DFT results

We ran DFT-r2SCAN on La4Ag3Sn (I4/mmm, #139) and found that its unit cell volume is 460.0 Å³ and its number of formula units Z is 2.

We ran DFT-r2SCAN on NaLuF4 (P1) and found that its cell volume V (18 atoms) is 207.9 Å³.

When CaZnTeO5 (C2/c) is calculated with DFT-r2SCAN, the cell volume V is 414.6 Å³ and the number of formula units Z is 4.

We ran DFT-PBEsol on potassium dititanate (K2Ti2O5) (C2/m, #12) and found that its unit cell volume (Z = 2) is 277.3 Å³ and its volume per atom is 15.41 Å³.

We ran r2SCAN+rVV10 on TlLuMg3S5 (R3m) and found that its volume of the conventional unit cell (hexagonal axes, 30 atoms) is 703.5 Å³.

We ran DFT-r2SCAN on K2Ge2Si2O7 (P-3m1, #164) and found that its unit cell volume (Z = 1) is 192.1 Å³.

We ran DFT-PBEsol on TaNb5W4Mo2 (I4mm, #107) and found that its unit cell volume is 393.2 Å³ and its number of formula units Z is 2.

We ran DFT-PBE on ThHfSn (I4/mmm, #139) and found that its cell volume V (Z = 4) is 327.6 Å³.